DFT results

| compound | space group | expt. | method | remark | result |
|---|---|---|---|---|---|
| Ba₄Au₃S | Pm, monoclinic | - | r2SCAN meta-GGA | - | E above hull 94 meV atom⁻¹; cohesive energy (E_coh) 3.78 eV atom⁻¹; DOS at the Fermi level 0.35 per eV per atom; band value of the electronic specific heat coefficient 6.56 mJ/(mol K²); calculated density 7.10 g/cm^3; formation energy with SOC -1.097 eV atom⁻¹ |
| YSc₂Cu | Cmcm, orthorhombic | - | r2SCAN meta-GGA | - | E above hull 39 meV atom⁻¹; cohesive energy (E_coh) 4.13 eV atom⁻¹; DOS at the Fermi level 0.70 per eV per atom; band value of the electronic specific heat coefficient 6.60 mJ/(mol K²); calculated density 4.34 g/cm^3 |
| HfCrGe₂ | Pbam, orthorhombic | - | r2SCAN meta-GGA | - | E above hull 0.0 meV atom⁻¹; cohesive energy (E_coh) 4.80 eV atom⁻¹; DOS at the Fermi level 0.54 per eV per atom; band value of the electronic specific heat coefficient 5.04 mJ/(mol K²); calculated density 9.66 g/cm^3; formation energy with SOC -0.402 eV atom⁻¹ |
| plutonium monosilicide (PuSi) | Pnma, orthorhombic | density = 10.15 g/cm³ (FeB type, from X-ray cell) | r2SCAN meta-GGA | - | E above hull 0.0 meV atom⁻¹; cohesive energy (E_coh) 4.63 eV atom⁻¹; DOS at the Fermi level 0.40 per eV per atom; band value of the electronic specific heat coefficient 1.88 mJ/(mol K²); calculated density 10.08 g/cm^3; formation energy with SOC -0.658 eV atom⁻¹ |
| HoCo₂Si₂ | I4/mmm, tetragonal | - | r2SCAN meta-GGA | - | E above hull 0.0 meV atom⁻¹; DOS at the Fermi level 0.42 per eV per atom; band value of the electronic specific heat coefficient 4.90 mJ/(mol K²); calculated density 7.90 g/cm^3 |
| Ti₆CuZn | P4/mmm, tetragonal | - | r2SCAN meta-GGA | - | E above hull 74 meV atom⁻¹; cohesive energy (E_coh) 4.22 eV atom⁻¹; DOS at the Fermi level 1.20 per eV per atom; band value of the electronic specific heat coefficient 22.64 mJ/(mol K²); calculated density 5.45 g/cm^3 |
| Sr3Ga2Al2 | C2/m | - | r2SCAN meta-GGA | - | E above hull 63 meV atom⁻¹; cohesive energy (E_coh) 2.97 eV atom⁻¹; DOS at the Fermi level 0.47 per eV per atom; band value of the electronic specific heat coefficient 7.70 mJ/(mol K²); calculated density 3.62 g/cm^3 |
| Sc3In3TiS8 | R-3m | - | r2SCAN meta-GGA | - | E above hull 56 meV atom⁻¹; cohesive energy (E_coh) 4.68 eV atom⁻¹; DOS at the Fermi level 0.02 per eV per atom; band value of the electronic specific heat coefficient 0.9 mJ/(mol K²); calculated density 3.76 g/cm^3 |
| V4SiSb2 | I4/mcm | - | r2SCAN meta-GGA | - | E above hull 8 meV atom⁻¹; cohesive energy (E_coh) 4.46 eV atom⁻¹; DOS at the Fermi level 0.63 per eV per atom; band value of the electronic specific heat coefficient 10.36 mJ/(mol K²); calculated density 6.66 g/cm^3; formation energy with SOC -0.398 eV atom⁻¹ |
| ordered LaMg₀.₂₅Zn₀.₇₅ | Pmmm, orthorhombic | - | r2SCAN meta-GGA | - | E above hull 16 meV atom⁻¹; cohesive energy (E_coh) 3.00 eV atom⁻¹; DOS at the Fermi level 1.03 per eV per atom; band value of the electronic specific heat coefficient 4.84 mJ/(mol K²); calculated density 5.85 g/cm^3 |
| Ca₂FeRhO₆ | P-1, triclinic | - | r2SCAN+U | - | E above hull 26 meV atom⁻¹; DOS at the Fermi level 0.32 per eV per atom; band value of the electronic specific heat coefficient 7.4 mJ/(mol K²); calculated density 4.92 g/cm^3 |
| Ca₂MgZnN | P4/mmm, tetragonal | - | r2SCAN meta-GGA | - | E above hull 110 meV atom⁻¹; cohesive energy (E_coh) 2.95 eV atom⁻¹; DOS at the Fermi level 0.39 per eV per atom; band value of the electronic specific heat coefficient 4.65 mJ/(mol K²); calculated density 2.99 g/cm^3 |
| Zr₃NbBi | C2/m, monoclinic | - | r2SCAN meta-GGA | - | E above hull 95 meV atom⁻¹; cohesive energy (E_coh) 5.32 eV atom⁻¹; DOS at the Fermi level 0.75 per eV per atom; band value of the electronic specific heat coefficient 8.80 mJ/(mol K²); calculated density 8.36 g/cm^3; formation energy with SOC -0.149 eV atom⁻¹ |
| LaAg₂GeSi | I4mm, tetragonal | - | r2SCAN meta-GGA | - | E above hull 0.0 meV atom⁻¹; cohesive energy (E_coh) 4.14 eV atom⁻¹; DOS at the Fermi level 0.24 per eV per atom; band value of the electronic specific heat coefficient 2.85 mJ/(mol K²); calculated density 7.44 g/cm^3 |
| Ca₂NiAsN | P4/mmm, tetragonal | - | r2SCAN meta-GGA | - | E above hull 73 meV atom⁻¹; cohesive energy (E_coh) 4.20 eV atom⁻¹; DOS at the Fermi level 0.40 per eV per atom; band value of the electronic specific heat coefficient 4.75 mJ/(mol K²); calculated density 4.16 g/cm^3 |
| MgIrZn₂ | I4/mmm, tetragonal | - | r2SCAN meta-GGA | - | E above hull 30 meV atom⁻¹; cohesive energy (E_coh) 3.28 eV atom⁻¹; DOS at the Fermi level 0.34 per eV per atom; band value of the electronic specific heat coefficient 3.16 mJ/(mol K²); calculated density 10.09 g/cm^3; formation energy with SOC -0.322 eV atom⁻¹ |
| CaCu₃MnRu₃O₁₂ | R-3, rhombohedral | - | r2SCAN+U | - | E above hull 11 meV atom⁻¹; DOS at the Fermi level 0.28 per eV per atom; band value of the electronic specific heat coefficient 13.2 mJ/(mol K²); calculated density 6.36 g/cm^3 |
| Y3Ag5Al6 | Immm | - | r2SCAN meta-GGA | - | E above hull 52 meV atom⁻¹; cohesive energy (E_coh) 3.82 eV atom⁻¹; DOS at the Fermi level 0.39 per eV per atom; band value of the electronic specific heat coefficient 13.0 mJ/(mol K²); calculated density 5.90 g/cm^3 |
| Y₇Pt₅In₆Ge₃ | P-6, hexagonal | - | r2SCAN meta-GGA | - | E above hull 0.0 meV atom⁻¹; cohesive energy (E_coh) 5.00 eV atom⁻¹; DOS at the Fermi level 0.30 per eV per atom; band value of the electronic specific heat coefficient 14.7 mJ/(mol K²); calculated density 8.95 g/cm^3; formation energy with SOC -1.030 eV atom⁻¹ |
| Ni2Cu5Ga | Pbam | - | r2SCAN meta-GGA | - | E above hull 32 meV atom⁻¹; cohesive energy (E_coh) 4.05 eV atom⁻¹; DOS at the Fermi level 0.27 per eV per atom; band value of the electronic specific heat coefficient 5.04 mJ/(mol K²); calculated density 9.19 g/cm^3 |
| TbPuPBr₂ | P3m1, trigonal | - | r2SCAN+rVV10 | 4f levels left out | E above hull 0.0 meV atom⁻¹; DOS at the Fermi level 0.33 per eV per atom; band value of the electronic specific heat coefficient 3.90 mJ/(mol K²); calculated density 7.14 g/cm^3; M_tot (excl. 4f) 5.61 μB per formula unit |
| Zr₂VSi₂ | P4/mbm, tetragonal | - | r2SCAN meta-GGA | - | E above hull 57 meV atom⁻¹; cohesive energy (E_coh) 5.90 eV atom⁻¹; DOS at the Fermi level 0.55 per eV per atom; band value of the electronic specific heat coefficient 6.55 mJ/(mol K²); calculated density 5.62 g/cm^3 |
| Sc4MgAgGa2 | R-3m | - | r2SCAN meta-GGA | - | E above hull 34 meV atom⁻¹; cohesive energy (E_coh) 3.74 eV atom⁻¹; DOS at the Fermi level 0.73 per eV per atom; band value of the electronic specific heat coefficient 13.76 mJ/(mol K²); calculated density 4.73 g/cm^3 |
| Co₂PdZn₈ | Immm, orthorhombic | - | r2SCAN meta-GGA | - | E above hull 92 meV atom⁻¹; cohesive energy (E_coh) 2.39 eV atom⁻¹; DOS at the Fermi level 0.35 per eV per atom; band value of the electronic specific heat coefficient 9.1 mJ/(mol K²); calculated density 8.31 g/cm^3 |
| B1 lutetium monotelluride (LuTe) | - | - | r2SCAN+rVV10 | - | E above hull 68 meV atom⁻¹; cohesive energy (E_coh) 4.81 eV atom⁻¹; DOS at the Fermi level 0.53 per eV per atom; band value of the electronic specific heat coefficient 2.48 mJ/(mol K²); calculated density 9.35 g/cm^3; formation energy with SOC -1.248 eV atom⁻¹ |
| BaMg4Si2 | Cmmm | - | r2SCAN meta-GGA | - | E above hull 35 meV atom⁻¹; cohesive energy (E_coh) 2.87 eV atom⁻¹; DOS at the Fermi level 0.28 per eV per atom; band value of the electronic specific heat coefficient 4.55 mJ/(mol K²); calculated density 2.91 g/cm^3 |
| ordered BaZn₂In₁.₅Al₀.₅ | P-4m2, tetragonal | - | r2SCAN meta-GGA | - | E above hull 64 meV atom⁻¹; cohesive energy (E_coh) 2.43 eV atom⁻¹; DOS at the Fermi level 0.40 per eV per atom; band value of the electronic specific heat coefficient 4.75 mJ/(mol K²); calculated density 6.09 g/cm^3 |
| CaPd₆Zn₅ | Cmmm, orthorhombic | - | r2SCAN meta-GGA | - | E above hull 60 meV atom⁻¹; cohesive energy (E_coh) 3.41 eV atom⁻¹; DOS at the Fermi level 0.23 per eV per atom; band value of the electronic specific heat coefficient 6.6 mJ/(mol K²); calculated density 9.30 g/cm^3 |
| Rb₃Ag₂CrBr₉ | P-3m1, trigonal | - | r2SCAN+U+rVV10 | - | E above hull 25 meV atom⁻¹; DOS at the Fermi level 0.16 per eV per atom; band value of the electronic specific heat coefficient 5.5 mJ/(mol K²); calculated density 4.59 g/cm^3 |
| Sr₅Zn₂Bi | I4/mcm, tetragonal | - | r2SCAN meta-GGA | - | E above hull 24 meV atom⁻¹; cohesive energy (E_coh) 2.21 eV atom⁻¹; DOS at the Fermi level 0.71 per eV per atom; band value of the electronic specific heat coefficient 13.44 mJ/(mol K²); calculated density 4.45 g/cm^3; formation energy with SOC -0.429 eV atom⁻¹ |
| Cs₂Pa₃O₈ | C2/m, monoclinic | - | r2SCAN meta-GGA | - | E above hull 107 meV atom⁻¹; cohesive energy (E_coh) 6.64 eV atom⁻¹; DOS at the Fermi level 0.49 per eV per atom; band value of the electronic specific heat coefficient 14.9 mJ/(mol K²); calculated density 6.21 g/cm^3; formation energy with SOC -3.339 eV atom⁻¹ |
| Ba2CuOsO6 | I4/mmm | - | r2SCAN+U | - | E above hull 10 meV atom⁻¹; DOS at the Fermi level 0.58 per eV per atom; band value of the electronic specific heat coefficient 13.6 mJ/(mol K²); calculated density 7.79 g/cm^3; formation energy with SOC -2.038 eV atom⁻¹ |